cubic Y2O3 in Ia-3, N on O's site next to a vacancy of Y; HSE; E_b (isolated defects minus complex) for E_F at midgap 0.95 eV; E_b (isolated defects minus complex) for neutral defects 4.46 eV
Ba9O8 in I4/mmm, spin-orbit: if heavy; r²SCAN; r2SCAN logarithmically averaged phonon energy ħω_log, with the spin-orbit coupling correction if any 16.3 meV; electron–phonon coupling constant times mean square phonon energy (r2SCAN, including any spin–orbit correction) 118 meV²
Li2MgHfO4 (lithium magnesium hafnium oxide) in #13; HSE; calculated VBM–CBM gap 6.73 eV
C32H28Cl4CuN6O2 in #2; r2SCAN+rVV10; convex hull distance ΔE_hull 300 meV atom⁻¹; cohesive energy (E_coh) 4.95 eV atom⁻¹; mass per unit volume 1.59 g/cm³
Sr2PdSn2 in C2/m; r²SCAN; Pd–Sn nearest-neighbor distance 2.74 angstrom; Sr–Sn nearest-neighbor distance 3.38 angstrom
CaHgCdF6 (calcium mercury cadmium fluoride) in #102; r²SCAN; m_e* in the ab plane 0.59 m_0; electron mass parallel to the c-axis 0.57 m_0
La2Ni4InSi3 (lanthanum nickel indium silicide) in #115; r²SCAN; electronic density of states at the Fermi level N(E_F) 0.67 per eV per atom
Ti3Ni4Bi2Sb2 (titanium nickel bismuth antimonide) in #121; HSE06 + SOC; a-axis electrical conductivity per relaxation time σ/τ of the undoped material at room temperature 1.6e-05 ×10¹⁸ per Ω m s; a-axis electrical conductivity per relaxation time σ/τ of the undoped material at 600 K 0.021 ×10¹⁸ per Ω m s; a-axis electrical conductivity per relaxation time σ/τ of the undoped material at 900 K 0.29 ×10¹⁸ per Ω m s; c-axis electrical conductivity per relaxation time σ/τ of the undoped material at room temperature 1.5e-05 ×10¹⁸ per Ω m s; c-axis electrical conductivity per relaxation time σ/τ of the undoped material at 600 K 0.017 ×10¹⁸ per Ω m s; c-axis electrical conductivity per relaxation time σ/τ of the undoped material at 900 K 0.24 ×10¹⁸ per Ω m s